Computed values

Tl2PBr (P4/mmm, tetragonal)
functional: PBEsol
conventional cell volume (Z = 1): 99.88 Å³

SrLuInBr6 (P312)
functional: PBE
conventional cell volume: 356.1 Å³
number of atoms in the cell: 9
volume per atom: 39.57 Å³

TaW3 (Pm-3m, cubic)
functional: MACE-MPA-0 (machine-learned potential)
conventional cell volume: 69.10 Å³
number of atoms in the cell: 4

RbMgAsCl6 (P312, trigonal)
functional: PBEsol
conventional cell volume (9 atoms): 264.4 Å³